First-principles data

Q: What does r2SCANh give for RbBiGeS4 (space group P21/c, monoclinic)?
A: The cell volume is 791.8 Å³ and the number of atoms in the cell is 28.

Task: estimate the DFT (PBEsol) result for Mg2Ni (space group I4/mcm, tetragonal).
Answer: volume of the conventional unit cell (12 atoms) 200.5 Å³